DFT results

We ran MS2 on As2Mn2Zn in P-3m1, no. 164 and found that its unit cell volume is 92.95 Å³ and its number of formula units Z is 1.
We ran DFT-PBEsol on double perovskite BiBr6Cs2In and found that its volume of the unit cell (40 atoms) is 1582 Å³ and its volume per atom is 39.56 Å³.
When HfS4Zr in P4/mmm, no. 123 is calculated with DFT-PBEsol, the unit cell volume is 117.5 Å³, the number of formula units Z is 1 and the volume per atom is 19.59 Å³.
When BaHf2O6Pb in P4/mmm, no. 123 is calculated with DFT-PBEsol, the unit cell volume (Z = 1) is 141.0 Å³ and the volume per atom is 14.10 Å³.
When Al2GaN4Y in Pm, no. 6 is calculated with DFT (r2SCAN), the unit cell volume is 99.40 Å³ and the number of formula units Z is 1.
We ran AM05 on L21 AlNbRu2 and found that its unit cell volume (16 atoms) is 228.9 Å³.
When AlNZr3 in Cmcm, no. 63 is calculated with DFT (r2SCAN), the cell volume V (Z = 4) is 349.9 Å³.
When CNb5Sn3 in P63/mcm, no. 193 is calculated with SevenNet-0 (machine-learned potential), the unit cell volume (Z = 2) is 324.4 Å³.
We ran DFT (r2SCAN) on In5KNi3 in P6/mmm, no. 191 and found that its volume of the unit cell is 216.6 Å³ and its number of atoms in the cell is 9.
When CoSi8Ti3 in Pm-3m, no. 221 is calculated with DFT-PBE, the cell volume V is 198.5 Å³ and the number of formula units Z is 1.
When BGa4P5 in R3m, no. 160 is calculated with PET-OMAD-S (machine-learned potential), the unit cell volume (hexagonal axes) is 548.4 Å³ and the number of atoms in the cell is 30.
When Heusler ScCu2In in Fm-3m is calculated with HSE12s, the volume of the conventional unit cell (16 atoms) is 264.6 Å³.
When LaInAlGe2 in P3m1 is calculated with DFT (r2SCAN), the unit-cell volume is 121.9 Å³, the number of formula units Z is 1 and the volume per atom is 24.39 Å³.
We ran DFT (r2SCAN) on CaSb2Zn2 in P-3m1, no. 164 and found that its unit-cell volume is 127.8 Å³ and its number of formula units Z is 1.
When S2Sb2Se in R3m, no. 160 is calculated with rev-vdW-DF2, the conventional cell volume (hexagonal axes) is 376.8 Å³ and the number of formula units Z is 3.
When HTB-iron(III) fluoride in Cmcm, no. 63 is calculated with r²SCAN+U, the unit cell volume is 713.3 Å³ and the number of formula units Z is 12.
When BeCN2 in I-4m2 is calculated with r²SCANh, the unit cell volume is 75.28 Å³, the number of atoms in the cell is 8 and the volume per atom is 9.410 Å³.
When Sr3WO6 in R-3 is calculated with DFT (r2SCAN), the volume of the conventional unit cell (hexagonal axes) is 447.9 Å³ and the number of formula units Z is 3.
When ordered In0.5Ga0.5P in P3m1, no. 156 is calculated with DFT-PBEsol, the unit cell volume (4 atoms) is 90.59 Å³.
We ran DFT (r2SCAN) on In4O9Y2 in Cm, no. 8 and found that its volume of the unit cell (Z = 2) is 384.9 Å³ and its volume per atom is 12.83 Å³.
When AgAu5 in P-62m, no. 189 is calculated with hybrid DFT (HSE06), the cell volume V (6 atoms) is 105.6 Å³ and the volume per atom is 17.60 Å³.
When Ca3NF3 in P21/m is calculated with hybrid DFT (HSE06), the unit cell volume (Z = 2) is 214.9 Å³.
When NVZr in P4/nmm, no. 129 is calculated with DFT (r2SCAN), the cell volume V is 76.50 Å³ and the number of formula units Z is 2.
We ran DFT-PBEsol on GaAs (gallium arsenide) in P63/mmc, no. 194 and found that its cell volume (Z = 2) is 75.52 Å³.
When AlMoTi2 in P4/mmm, no. 123 is calculated with DFT (r2SCAN), the unit cell volume is 64.20 Å³, the number of atoms in the cell is 4 and the volume per atom is 16.05 Å³.
When Se4VW in P-6m2, no. 187 is calculated with PBE+D3(BJ), the volume of the conventional unit cell (6 atoms) is 117.3 Å³.
When Ba4CdMg3 in P4/mmm, no. 123 is calculated with PET-OMAD-S (machine-learned potential), the cell volume is 306.1 Å³ and the number of formula units Z is 1.
We ran PET-MAD-S 1.6 (machine-learned potential) on Ta3Nb3B8 in P-1 and found that its unit-cell volume is 145.7 Å³, its number of formula units Z is 1 and its volume per atom is 10.40 Å³.
When LiMnO2 (lithium manganese(III) oxide) in I41/amd, no. 141 is calculated with r²SCAN+U+rVV10, the cell volume (Z = 4) is 140.2 Å³.
We ran GFN1-xTB (tight binding) on NbS5Se3W3 in Pm, no. 6 (remark: doubtful: it relaxed to a cell whose proportions differ from the given one's by over 8%) and found that its volume of the unit cell is 207.7 Å³ and its number of atoms in the cell is 12.
We ran DFT-PBEsol on BiGaO3 in R-3 and found that its unit cell volume (hexagonal axes, 30 atoms) is 432.0 Å³.
We ran DFT (r2SCAN) on AuCu3Zn in C2/c, no. 15 and found that its conventional cell volume is 263.0 Å³ and its number of atoms in the cell is 20.